Computed values

r²SCAN gives MgGaO(BO3) (space group Pnma) (at 300 K) a third- to second-order force ratio F3/F2 in percent at classical thermal displacements of 13, a percent 4-phonon contribution to τ⁻¹ of heat-carrying phonons of 6 and a percentage of lattice thermal conductivity from wave-like tunnelling of 6.
r2SCAN+U predicts that Al4Cr2O9 (space group P-3c1) (at a temperature of 600 K) has a third- to second-order force ratio F3/F2 in percent at classical thermal displacements of 16, a percent 4-phonon contribution to τ⁻¹ of heat-carrying phonons of 5 and a percentage of lattice thermal conductivity from wave-like tunnelling of 10.